Pb6S2Se3Te (C2/m) was studied in PET-MAD-S 1.6 (machine-learned potential), where its formation energy equals -0.65 eV per atom. CsTl<sub>2</sub>AlF<sub>6</sub> (R-3m) was studied in r²SCAN, where its electrons per atom (filled shells, Cs 5p) equals 5.9, its band centre from the valence band top (filled shells, Cs 5p) equals -5.76 eV, its electrons per atom (filled shells, Tl 6s) equals 1.8, its band centre from the valence band top (filled shells, Tl 6s) equals -1.79 eV, its electrons per atom (filled shells, Tl 6p) equals 0.5 and its band centre from the valence band top (filled shells, Tl 6p) equals -2.59 eV. Within r²SCAN, VW<sub>4</sub>Cr<sub>5</sub> (P4/mmm) is found to have a mean Bader charge (V) of 0.60 e, a mean Bader charge (W) of -0.30 e and a mean Bader charge (Cr) of 0.12 e. HfNbZn<sub>6</sub> (P4/mmm) was studied in r²SCAN, where its interband ε2 (0.5 eV) equals 42, its interband ε2 (0.75 eV) equals 25, its interband ε2 (1 eV) equals 24, its interband ε2 (1.25 eV) equals 25, its interband ε2 (1.5 eV) equals 21 and its interband ε2 (2 eV) equals 12. CrSi<sub>2</sub> (P4/mmm) was studied in rVV10 (remark: not the ground state), where its lowest optical phonon at the zone centre (negative if imaginary) equals 204.2 cm⁻¹. Within r²SCAN, Na2MnInSe4 (P2/m) is found to have a magnetic moment of 0.50 μB per atom. Within r²SCAN, Mn<sub>2</sub>WSi (Fm-3m) is found to have a volume of 11.9 Å³ per atom. Within r²SCAN, YFeCo (Imma) is found to have a largest atomic moment of 2.71 μB, a magnetisation of 0.75 T, a size of the spin polarisation at Fermi level of 39 % and a lead of parallel spins over the best other order of 112 meV per magnetic atom. CrZn<sub>3</sub> (I4/mmm) (↑↓↑↓ spin stacking of (110) planes) was studied in HSE, where its density of states within about 0.4 eV of the Fermi level equals 0.330 states/eV per atom and its largest spin moment on one atom equals 3.728 μB. double perovskite Sr<sub>2</sub>InOsO<sub>6</sub> was studied in r²SCAN, where its volume equals 13.1 Å³ per atom. Within r2SCAN+SOC, electrons in Ca5Te4S (Immm) is found to have a Seebeck coefficient at 600 K (doping 1e+18 per cm³) of -578 μV/K, a Seebeck coefficient at 600 K (doping 1e+19 per cm³) of -381 μV/K, a Seebeck coefficient at 600 K (doping 1e+20 per cm³) of -192 μV/K and a Seebeck coefficient at 600 K (doping 1e+21 per cm³) of -63 μV/K. Within r2SCAN with HSE06 band edges, Ga on Ge's site in Ge(SeO3)2 (P21/c) is found to have a zero phonon line (electron capture at charge 0) of 4.45 eV, a relaxation energy (electron capture at charge 0) of 1.03 eV, a mean phonon energy (electron capture at charge 0) of 66 meV, a lower bound on the Huang Rhys factor (electron capture at charge 0) of 15.7, a classical barrier to nonradiative capture (electron capture at charge 0) of 2.85 eV and an emission peak if radiative (electron capture at charge 0) of 3.42 eV.